Computed values

Q: What does PBE+U give for Ni$_3$MgCs$_4$F$_{12}$ [#166] (remark: another spin order may be lower)?
A: The magnetic moment is 6.0 μB/formula unit.

Q: What does r2SCAN+rVV10 give for UIn$_3$Sc$_3$Te$_8$ [#166]?
A: The magnetic moment is 2.36 μB/formula unit.

Task: estimate the r²SCAN result for Cd$_5$LaSb$_4$ [#164].
Answer: magnetic moment 0.00 μB/formula unit

Q: What does GGA-PBEsol give for Mo$_5$Ta [#12]?
A: The magnetic moment is 0.00 μB/formula unit.

Task: estimate the GGA-PBEsol result for Fe$_{11}$YSi [#44].
Answer: magnetic moment 20.32 μB/formula unit

Q: What does r²SCAN give for Ga$_5$PtHf$_3$ [#189] (remark: the magnetic order is undecided)?
A: The magnetic moment is 0.00 μB/formula unit.

Task: estimate the r²SCAN result for TiTaHf$_2$O$_8$ [#115] (remark: another spin order may be lower).
Answer: magnetic moment 0.61 μB/formula unit

Task: estimate the r²SCAN result for barium lead oxide [#74].
Answer: magnetic moment 0.00 μB/formula unit

Task: estimate the HSE result for SnTiZr [#139] (remark: doubtful; other calculations of this phase find no net moment).
Answer: magnetic moment 1.16 μB/formula unit

Task: estimate the r2SCAN+U result for CaBiMnO5 [P21/c].
Answer: magnetic moment 2.0 μB/formula unit

Task: estimate the DFT-LDA result for Mn$_4$Fe [#87].
Answer: magnetic moment 0.00 μB/formula unit

Q: What does r2SCAN+rVV10 give for Hg3Ta2O2F8 [C2/m]?
A: The magnetic moment is 0.00 μB/formula unit.

Task: estimate the HSE result for CoFeCr$_2$O$_6$ [#146] (remark: another spin order may be lower).
Answer: magnetic moment 11.0 μB/formula unit

Q: What does r²SCAN give for GeSiSe4 [I-4]?
A: The magnetic moment is 0.00 μB/formula unit.

Task: estimate the r2SCAN+D3(BJ)+SOC result for 1T-vanadium(IV) selenide [#164].
Answer: magnetic moment 1.08 μB/formula unit

Task: estimate the vdW-DF2 result for mercury chromium selenide [#227].
Answer: magnetic moment 5.99 μB/formula unit

Task: estimate the GGA-PBE result for CoFeTi$_2$ [#123].
Answer: magnetic moment 0.83 μB/formula unit

Q: What does r2SCAN+rVV10 give for Bi$_3$La$_2$Sr$_2$ [#199]?
A: The magnetic moment is 0.99 μB/formula unit.

Task: estimate the r²SCAN result for RuBi6O12 [R-3].
Answer: magnetic moment 2.00 μB/formula unit

Task: estimate the r²SCAN result for Th2Ta3Si4 [P21/c].
Answer: magnetic moment 0.00 μB/formula unit

Task: estimate the r2SCAN+U result for Pu7AsCl12 [R-3].
Answer: magnetic moment 41.0 μB/formula unit

Task: estimate the GGA-PBE result for B$_4$CN$_4$ [#42].
Answer: magnetic moment 0.00 μB/formula unit

Q: What does r²SCAN give for Co$_2$LiF$_7$ [#15]?
A: The magnetic moment is 0.00 μB/formula unit.

Q: What does r²SCAN give for RbTlTeO3 [Pmn21]?
A: The magnetic moment is 0.00 μB/formula unit.

Q: What does SCAN+rVV10 give for VNi7 [Fm-3m] (remark: doubtful)?
A: The magnetic moment is 2.45 μB/formula unit.

Task: estimate the r²SCAN result for Pr4Th3Ni3 [P63mc] (remark: 4f moments left out).
Answer: magnetic moment 0.00 μB/formula unit

Q: What does r2SCAN+U give for Mn$_5$Lu$_3$O$_{14}$ [#166]?
A: The magnetic moment is 16.00 μB/formula unit.

Q: What does r²SCAN give for Pd$_{15}$CoSe$_{32}$ [#2]?
A: The magnetic moment is 3.00 μB/formula unit.

Task: estimate the r2SCAN+U result for Co$_3$Cu$_3$O$_8$ [#12].
Answer: magnetic moment 0.00 μB/formula unit

Q: What does r2SCAN+rVV10 give for SnTiO$_4$ [#13]?
A: The magnetic moment is 0.00 μB/formula unit.

Task: estimate the AM05 result for Ag$_2$Mn [#12].
Answer: magnetic moment 0.00 μB/formula unit

Task: estimate the r²SCAN result for Zr$_4$ON$_3$ [#221].
Answer: magnetic moment 0.00 μB/formula unit